- NaSrAs [Pnma]: r²SCAN+rVV10 shifted to the HSE06 gap calculated E_onset − E_g 0.11 eV, optical absorption edge at 10 μm⁻¹ (direct transitions only) 2.40 eV, direct optical absorption coefficient α at λ = 589 nm 3.1 per μm, η_max of an ideal 0.5 μm thick solar cell (direct transitions only) 24.6 %
- MnV(PO₄)₂(OH)₂ [P1̄]: r²SCAN+U effective mass of electrons 1.70 m_e
- C₁₀H₆F₂N₄ [P1̄]: r²SCAN+rVV10 shifted to the HSE06 gap refractive index n (λ → ∞) 1.89, electronic dielectric constant 3.56, real refractive index (589 nm) 2.11, long-wavelength birefringence 0.604, birefringence Δn at 589 nm 0.950, optical absorption edge at 1 μm⁻¹ (direct transitions only) 2.40 eV
- ScPbIO₆ [P312]: r²SCAN+rVV10 formation energy from the elements -1.74 eV per atom